Computed values

| Crystal | Symmetry | Functional | Result |
|---|---|---|---|
| K₂Li₃FeO₄ | No. 14 | r²SCAN+U | vibrational free energy (50 K) 62 meV/atom; vibrational free energy (100 K) 60 meV/atom; vibrational free energy (200 K) 51 meV/atom; vibrational free energy (298 K) 33 meV/atom; vibrational free energy (600 K) -57 meV/atom; vibrational free energy (1000 K) -232 meV/atom |
| alpha-BaCaAlF₇ | - | DFT (r2SCAN) | vibrational free energy (50 K) 54 meV/atom; vibrational free energy (100 K) 51 meV/atom; vibrational free energy (200 K) 40 meV/atom; vibrational free energy (298 K) 19 meV/atom; vibrational free energy (600 K) -82 meV/atom; vibrational free energy (1000 K) -272 meV/atom |
| SmOF | R-3m | DFT (r2SCAN) | vibrational free energy (50 K) 52 meV/atom; vibrational free energy (100 K) 50 meV/atom; vibrational free energy (200 K) 39 meV/atom; vibrational free energy (298 K) 20 meV/atom; vibrational free energy (600 K) -80 meV/atom; vibrational free energy (1000 K) -269 meV/atom |
| MgP2 | Pna21 | DFT (r2SCAN) | vibrational free energy (50 K) 50 meV/atom; vibrational free energy (100 K) 48 meV/atom; vibrational free energy (200 K) 37 meV/atom; vibrational free energy (298 K) 16 meV/atom; vibrational free energy (600 K) -86 meV/atom; vibrational free energy (1000 K) -278 meV/atom |
| CH₈BeF₄LiNO | No. 14 | r²SCAN+rVV10 | vibrational free energy (50 K) 196 meV/atom; vibrational free energy (100 K) 195 meV/atom; vibrational free energy (200 K) 187 meV/atom; vibrational free energy (298 K) 176 meV/atom; vibrational free energy (600 K) 116 meV/atom; vibrational free energy (1000 K) -3 meV/atom |
| Y₅Ir₃ | No. 130 | DFT (r2SCAN) | vibrational free energy (50 K) 20 meV/atom; vibrational free energy (100 K) 14 meV/atom; vibrational free energy (200 K) -13 meV/atom; vibrational free energy (298 K) -52 meV/atom; vibrational free energy (600 K) -214 meV/atom; vibrational free energy (1000 K) -489 meV/atom |
| SrPdTeO₆ | No. 149 | DFT (r2SCAN) | vibrational free energy (50 K) 71 meV/atom; vibrational free energy (100 K) 69 meV/atom; vibrational free energy (200 K) 60 meV/atom; vibrational free energy (298 K) 45 meV/atom; vibrational free energy (600 K) -39 meV/atom; vibrational free energy (1000 K) -204 meV/atom |
| LiMnF4 | P21/c | r²SCAN+U | vibrational free energy (50 K) 56 meV/atom; vibrational free energy (100 K) 54 meV/atom; vibrational free energy (200 K) 44 meV/atom; vibrational free energy (298 K) 26 meV/atom; vibrational free energy (600 K) -69 meV/atom; vibrational free energy (1000 K) -251 meV/atom |
| RhAsP | P21/c | DFT (r2SCAN) | vibrational free energy (50 K) 47 meV/atom; vibrational free energy (100 K) 46 meV/atom; vibrational free energy (200 K) 35 meV/atom; vibrational free energy (298 K) 14 meV/atom; vibrational free energy (600 K) -87 meV/atom; vibrational free energy (1000 K) -281 meV/atom |
| Mg4In2N | I41/amd | DFT (r2SCAN) | vibrational free energy (50 K) 40 meV/atom; vibrational free energy (100 K) 37 meV/atom; vibrational free energy (200 K) 21 meV/atom; vibrational free energy (298 K) -5 meV/atom; vibrational free energy (600 K) -125 meV/atom; vibrational free energy (1000 K) -342 meV/atom |
| AgSbP₂S₆ | No. 2 | r²SCAN+rVV10 | vibrational free energy (50 K) 44 meV/atom; vibrational free energy (100 K) 40 meV/atom; vibrational free energy (200 K) 22 meV/atom; vibrational free energy (298 K) -6 meV/atom; vibrational free energy (600 K) -129 meV/atom; vibrational free energy (1000 K) -351 meV/atom |
| ZnAlPS | R3m | DFT (r2SCAN) | vibrational free energy (50 K) 48 meV/atom; vibrational free energy (100 K) 46 meV/atom; vibrational free energy (200 K) 34 meV/atom; vibrational free energy (298 K) 12 meV/atom; vibrational free energy (600 K) -93 meV/atom; vibrational free energy (1000 K) -291 meV/atom |
| Na2PdC2 | P-3m1 | DFT (r2SCAN) | vibrational free energy (50 K) 62 meV/atom; vibrational free energy (100 K) 58 meV/atom; vibrational free energy (200 K) 43 meV/atom; vibrational free energy (298 K) 18 meV/atom; vibrational free energy (600 K) -97 meV/atom; vibrational free energy (1000 K) -303 meV/atom |
| Zn₂MnS₃ | No. 9 | DFT (r2SCAN) | vibrational free energy (50 K) 39 meV/atom; vibrational free energy (100 K) 35 meV/atom; vibrational free energy (200 K) 19 meV/atom; vibrational free energy (298 K) -7 meV/atom; vibrational free energy (600 K) -129 meV/atom; vibrational free energy (1000 K) -349 meV/atom |
| YCrOTe₂ | No. 12 | DFT (r2SCAN) | vibrational free energy (50 K) 34 meV/atom; vibrational free energy (100 K) 30 meV/atom; vibrational free energy (200 K) 11 meV/atom; vibrational free energy (298 K) -19 meV/atom; vibrational free energy (600 K) -153 meV/atom; vibrational free energy (1000 K) -388 meV/atom |
| ZnFeF5·2H2O | Imma | r²SCAN+U | vibrational free energy (50 K) 134 meV/atom; vibrational free energy (100 K) 132 meV/atom; vibrational free energy (200 K) 123 meV/atom; vibrational free energy (298 K) 106 meV/atom; vibrational free energy (600 K) 24 meV/atom; vibrational free energy (1000 K) -133 meV/atom |
| Ba₂ZnMoO₆ | No. 225 | DFT (r2SCAN) | vibrational free energy (50 K) 55 meV/atom; vibrational free energy (100 K) 53 meV/atom; vibrational free energy (200 K) 40 meV/atom; vibrational free energy (298 K) 20 meV/atom; vibrational free energy (600 K) -82 meV/atom; vibrational free energy (1000 K) -273 meV/atom |
| BaMgMnS₃ | No. 63 | DFT (r2SCAN) | vibrational free energy (50 K) 34 meV/atom; vibrational free energy (100 K) 30 meV/atom; vibrational free energy (200 K) 12 meV/atom; vibrational free energy (298 K) -17 meV/atom; vibrational free energy (600 K) -147 meV/atom; vibrational free energy (1000 K) -379 meV/atom |
| WMo3 | P2/m | DFT (r2SCAN) | vibrational free energy (50 K) 35 meV/atom; vibrational free energy (100 K) 33 meV/atom; vibrational free energy (200 K) 18 meV/atom; vibrational free energy (298 K) -8 meV/atom; vibrational free energy (600 K) -128 meV/atom; vibrational free energy (1000 K) -347 meV/atom |
| Sr₄GaRuO₈ | No. 65 | DFT (r2SCAN) | vibrational free energy (50 K) 55 meV/atom; vibrational free energy (100 K) 53 meV/atom; vibrational free energy (200 K) 41 meV/atom; vibrational free energy (298 K) 21 meV/atom; vibrational free energy (600 K) -78 meV/atom; vibrational free energy (1000 K) -267 meV/atom |
| potassium tetracyanothallate(III) (KTl(CN)₄) | No. 88 | DFT (r2SCAN) | vibrational free energy (50 K) 84 meV/atom; vibrational free energy (100 K) 79 meV/atom; vibrational free energy (200 K) 61 meV/atom; vibrational free energy (298 K) 33 meV/atom; vibrational free energy (600 K) -88 meV/atom; vibrational free energy (1000 K) -301 meV/atom |
| Ba₂Ca₂P₂O | No. 139 | r²SCAN+rVV10 | vibrational free energy (50 K) 33 meV/atom; vibrational free energy (100 K) 30 meV/atom; vibrational free energy (200 K) 11 meV/atom; vibrational free energy (298 K) -18 meV/atom; vibrational free energy (600 K) -150 meV/atom; vibrational free energy (1000 K) -384 meV/atom |
| BaSrF4 | P4/mmm | DFT (r2SCAN) | vibrational free energy (50 K) 36 meV/atom; vibrational free energy (100 K) 33 meV/atom; vibrational free energy (200 K) 18 meV/atom; vibrational free energy (298 K) -8 meV/atom; vibrational free energy (600 K) -130 meV/atom; vibrational free energy (1000 K) -350 meV/atom |
| Y₃Rh₃Ga₈ | No. 71 | DFT (r2SCAN) | vibrational free energy (50 K) 27 meV/atom; vibrational free energy (100 K) 23 meV/atom; vibrational free energy (200 K) 3 meV/atom; vibrational free energy (298 K) -28 meV/atom; vibrational free energy (600 K) -169 meV/atom; vibrational free energy (1000 K) -414 meV/atom |
| Zn₄MnS₅ | No. 156 | DFT (r2SCAN) | vibrational free energy (50 K) 39 meV/atom; vibrational free energy (100 K) 35 meV/atom; vibrational free energy (200 K) 19 meV/atom; vibrational free energy (600 K) -129 meV/atom; vibrational free energy (1000 K) -349 meV/atom |
| La₃AlVS₇ | No. 173 | DFT (r2SCAN) | vibrational free energy (50 K) 38 meV/atom; vibrational free energy (100 K) 35 meV/atom; vibrational free energy (200 K) 19 meV/atom; vibrational free energy (298 K) -7 meV/atom; vibrational free energy (600 K) -129 meV/atom; vibrational free energy (1000 K) -349 meV/atom |
| RbZn₄P₃ | No. 123 | DFT (r2SCAN) | vibrational free energy (50 K) 30 meV/atom; vibrational free energy (100 K) 25 meV/atom; vibrational free energy (200 K) 3 meV/atom; vibrational free energy (298 K) -30 meV/atom; vibrational free energy (600 K) -172 meV/atom; vibrational free energy (1000 K) -420 meV/atom |
| thallium bismuth selenide (TlBiSe₂) | No. 166 | r²SCAN+rVV10 | vibrational free energy (50 K) 14 meV/atom; vibrational free energy (100 K) 4 meV/atom; vibrational free energy (200 K) -31 meV/atom; vibrational free energy (298 K) -78 meV/atom; vibrational free energy (600 K) -266 meV/atom; vibrational free energy (1000 K) -576 meV/atom |
| hcp silver | No. 194 | DFT (r2SCAN) | vibrational free energy (50 K) 19 meV/atom; vibrational free energy (100 K) 12 meV/atom; vibrational free energy (200 K) -16 meV/atom; vibrational free energy (298 K) -56 meV/atom; vibrational free energy (600 K) -222 meV/atom; vibrational free energy (1000 K) -502 meV/atom |
| Cr₂SnTeO₈ | No. 65 | r²SCAN+U | vibrational free energy (50 K) 77 meV/atom; vibrational free energy (100 K) 77 meV/atom; vibrational free energy (200 K) 71 meV/atom; vibrational free energy (298 K) 58 meV/atom; vibrational free energy (600 K) -14 meV/atom; vibrational free energy (1000 K) -164 meV/atom |
| orthorhombic CsPbBr3 | Pnma | r²SCAN+rVV10 | vibrational free energy (50 K) 11 meV/atom; vibrational free energy (100 K) 0.0 meV/atom; vibrational free energy (200 K) -38 meV/atom; vibrational free energy (298 K) -88 meV/atom; vibrational free energy (600 K) -286 meV/atom; vibrational free energy (1000 K) -609 meV/atom |
| Ca₂SiF₈ | No. 12 | DFT (r2SCAN) | vibrational free energy (50 K) 62 meV/atom; vibrational free energy (100 K) 61 meV/atom; vibrational free energy (200 K) 51 meV/atom; vibrational free energy (298 K) 34 meV/atom; vibrational free energy (600 K) -56 meV/atom; vibrational free energy (1000 K) -231 meV/atom |